Simulation summary

## Ag2HgSnS4 [I-42m]
optB88-vdW results
unit cell volume: 413.2 Å³
number of atoms in the cell: 16
volume per atom: 25.83 Å³

## Zr$_{4}$AlN$_{3}$ [P6$_{3}$/mmc, no. 194]
r²SCAN results
unit cell volume (16 atoms): 227.4 Å³

## RbLi2IBr2 [No. 11]
r2SCAN+rVV10 results
unit cell volume: 374.0 Å³
number of formula units Z: 2

## zinc-blende aluminum monophosphide [F$\bar{4}$3m, no. 216]
MACE-MPA-0 (a learned potential that was trained on PBE), at its own relaxed structure and not DFT's results
unit cell volume: 165.4 Å³
number of atoms in the cell: 8

## AlHf$_{2}$O$_{3}$ [P$\bar{1}$, no. 2]
r²SCAN results
unit cell volume (72 atoms): 952.6 Å³
volume per atom: 13.23 Å³

## full-Heusler MnNi$_{2}$Sb
GGA-PBEsol results
unit cell volume (16 atoms): 212.7 Å³

## Cu$_{9}$Be$_{4}$AuSi$_{4}$B$_{2}$S$_{20}$ [I$\bar{4}$, no. 82]
r²SCAN results
unit cell volume (80 atoms): 1300 Å³

## MoCrB [Pmma, no. 51]
r²SCAN results
unit cell volume: 192.6 Å³
number of formula units Z: 6

## FeCo$_{4}$Zn [C2/m, no. 12]
MACE-MPA-0 (machine-learned potential) results
unit cell volume (12 atoms): 139.5 Å³
volume per atom: 11.62 Å³

## Ta$_{2}$Se$_{8}$ICl [P1, no. 1]
rev-vdW-DF2 results
unit cell volume: 306.7 Å³
number of atoms in the cell: 12
volume per atom: 25.55 Å³

## SrAg$_{4}$Bi$_{2}$ [R$\bar{3}$m, no. 166]
optB86b-vdW results
unit cell volume (hexagonal axes, 21 atoms): 507.4 Å³

## magnesium metastannate [I4/mcm, no. 140]
r²SCAN results
unit cell volume (Z = 4): 235.6 Å³